Q: What does HSE06 give for TlTaO4 in P2/c?
A: The cell volume V (Z = 2) is 153.1 Å³ and the volume per atom is 12.76 Å³.

Q: What does r2SCAN give for Sc11Ru4 in Fm-3m?
A: The cell volume V is 2371 Å³, the number of atoms in the cell is 120 and the volume per atom is 19.76 Å³.

Q: What does r2SCAN give for In2AlP3 in Cc?
A: The cell volume V (Z = 4) is 570.8 Å³ and the volume per atom is 23.78 Å³.

Task: estimate the PBEsol result for YbPdPt4 in Cmmm.
Answer: cell volume V 209.6 Å³, number of formula units Z 2 and volume per atom 17.47 Å³

Task: estimate the rev-vdW-DF2 result for Pb4SnTe5 in R-3m.
Answer: cell volume V (hexagonal axes, Z = 3) 1060 Å³ and volume per atom 35.35 Å³

Task: estimate the PET-OMat-S (machine-learned potential) result for ordered Sn0.5Si0.5O2 in I41/a.
Answer: cell volume V (24 atoms) 243.4 Å³

Q: What does LDA give for RbSrLaWO6 in F-43m?
A: The cell volume V is 604.8 Å³ and the number of formula units Z is 4.

Q: What does PET-OMAD-S (machine-learned potential) give for TaGa2 in P6/mmm?
A: The cell volume V is 47.01 Å³ and the number of atoms in the cell is 3.